PBE gives Mo2N3Ti in #194 a unit cell volume of 120.0 Å³, a number of formula units Z of 2 and a volume per atom of 10.00 Å³.